Q: What does SOGGA give for Cu3Al5 (Cmm2)?
A: The unit cell volume is 222.1 Å³ and the number of atoms in the cell is 16.

Q: What does r2SCAN+U give for CaCrF4 (I4/mcm)?
A: The unit cell volume is 311.3 Å³ and the number of atoms in the cell is 24.

Q: What does r2SCAN+rVV10 give for Ac₂BiI₂ (R3̄m, #166)?
A: The unit cell volume (hexagonal axes, 15 atoms) is 654.3 Å³.

Q: What does r2SCAN+rVV10 give for Cl₆Cs₂SnZn (Fm3̄m, #225)?
A: The unit cell volume (Z = 4) is 1146 Å³.

Q: What does BEEF-vdW give for SrCa3N4H2 (P1)?
A: The unit cell volume is 161.0 Å³ and the number of formula units Z is 1.

Q: What does PBEsol give for Ba₂Cu₂LaO₇Tl (Pmm2, #25)?
A: The unit cell volume (Z = 1) is 189.7 Å³.

Q: What does vdW-DF3-opt2 give for GaInSSe (P6₃mc, #186)?
A: The unit cell volume is 204.1 Å³ and the number of formula units Z is 2.

Q: What does PBEsol give for CoFeMnNi (Pmm2, #25)?
A: The unit cell volume (4 atoms) is 41.37 Å³.

Task: estimate the BEEF-vdW result for TaCu2 (I4/mmm).
Answer: unit cell volume 86.04 Å³, number of atoms in the cell 6 and volume per atom 14.34 Å³

Task: estimate the PET-OMat-S (machine-learned potential) result for BrCl₅Cs₂Pu (Cm, #8).
Answer: unit cell volume 654.0 Å³ and number of formula units Z 2

Q: What does MACE-MPA-0 (machine-learned potential) give for Au₆GeIn (Cmmm, #65)?
A: The unit cell volume (Z = 2) is 304.9 Å³ and the volume per atom is 19.06 Å³.

Task: estimate the PBEsol result for Au₂Ce₂O₂STe (Imma, #74).
Answer: unit cell volume (Z = 4) 611.6 Å³ and volume per atom 19.11 Å³

Task: estimate the r2SCAN+D3(BJ)-ATM result for C₂N₂NbZr₃ (P6̄m2, #187).
Answer: unit cell volume (8 atoms) 95.94 Å³ and volume per atom 11.99 Å³

Task: estimate the rev-vdW-DF2 result for HfTiN2I2 (P2/c).
Answer: unit cell volume 268.8 Å³, number of formula units Z 2 and volume per atom 22.40 Å³

Task: estimate the PBEsol result for Co₅Ta₄ (I4/mmm, #139).
Answer: unit cell volume (Z = 2) 238.2 Å³

Task: estimate the r2SCAN result for Ca₅Pt₂Sb (I4/mcm, #140).
Answer: unit cell volume (32 atoms) 880.6 Å³ and volume per atom 27.52 Å³

Q: What does PET-OMat-S (machine-learned potential) give for rock-salt BrNa (Fm3̄m, #225)?
A: The unit cell volume is 220.0 Å³ and the number of atoms in the cell is 8.

Task: estimate the vdW-DF result for BrCsKNO₈ (F222, #22).
Answer: unit cell volume (Z = 4) 850.4 Å³

Q: What does r2SCAN give for Be₇Sb₁₆Sn₈V (P1, #1)?
A: The unit cell volume is 919.4 Å³ and the number of atoms in the cell is 32.

Task: estimate the r2SCAN+D4 result for As₃Te₄ (R3̄m, #166).
Answer: unit cell volume (hexagonal axes, Z = 3) 563.9 Å³

Task: estimate the r2SCAN result for FLi₂O₃P (R3̄, #148).
Answer: unit cell volume (hexagonal axes) 1449 Å³ and number of atoms in the cell 126

Q: What does PBEsol give for HgLi₂S₂SnTe₂ (Fmm2, #42)?
A: The unit cell volume is 860.1 Å³ and the number of formula units Z is 4.

Q: What does r2SCAN give for Co₅GaMn₆ (Cmmm, #65)?
A: The unit cell volume is 294.7 Å³, the number of formula units Z is 2 and the volume per atom is 12.28 Å³.

Task: estimate the r2SCAN result for MgCdZn2S4 (I-4).
Answer: unit cell volume 346.7 Å³ and number of atoms in the cell 16